{"formula": "Y2FeIn3", "sg": "P63/mmc", "xc": "r2SCAN", "unit cell volume (12 atoms) [Å³]": 276.5}
{"formula": "Y2CuAl", "sg": "P4/mmm", "xc": "r2SCAN", "unit cell volume (Z = 1) [Å³]": 88.85}
{"formula": "AlGaS2I2", "sg": "Pc", "xc": "BEEF-vdW", "unit cell volume [Å³]": 393.6, "number of atoms in the cell": 12}
{"formula": "Cu2GaAl", "sg": "C2/m", "xc": "r2SCAN+SOC", "unit cell volume (8 atoms) [Å³]": 106.9}